Simulation summary

Calculations on hydrogen at an interstitial site (Hᵢ) in wurtz-stannite Ag₂S₄SiZn with r²SCAN with HSE06 band edges yield a (−/+) CTL above the VBM of 1.56 eV and a (−/+) CTL below the CBM of 0.98 eV.
Calculations on hydrogen at an interstitial site (Hᵢ) in orthorhombic CsErSe₃Zn (Cmcm) with r²SCAN+rVV10 with HSE06 band edges (remark: 4f levels left out) yield a (−/+) CTL above the VBM of 1.68 eV and a (−/+) CTL below the CBM of 1.37 eV.